## rock-salt InP
HSE results
cell volume V: 164.5 Å³
number of atoms in the cell: 8

## antiperovskite InSc3C
rev-vdW-DF2 results
unit cell volume (5 atoms): 92.68 Å³
volume per atom: 18.54 Å³

## C2H4O2SSe (Pc, No. 7)
r2SCAN+rVV10+SOC results
unit cell volume: 227.2 Å³
number of atoms in the cell: 20

## Ti-Fe-Pt compound Ti3Fe2Pt (P4/mmm, No. 123)
GGA-PBEsol results
volume of the unit cell (6 atoms): 79.83 Å³
volume per atom: 13.30 Å³

## In5PSb4 (I-4)
PET-OMat-S+D3(BJ) (machine-learned potential) results
cell volume V: 657.8 Å³
number of formula units Z: 2

## Ni-In-Sn compound Ni3In2Sn (P6/mmm, No. 191)
r²SCAN results
unit-cell volume (6 atoms): 101.8 Å³
volume per atom: 16.97 Å³

## sodium aluminum hydride (NaAlH2) (Cmcm, No. 63)
PET-OMat-S (machine-learned potential) results
unit cell volume (Z = 4): 254.5 Å³
volume per atom: 15.90 Å³

## Zn2Cs2STe2 (C2/m, No. 12)
PET-OMat-S (machine-learned potential) results
unit cell volume: 496.6 Å³
number of formula units Z: 2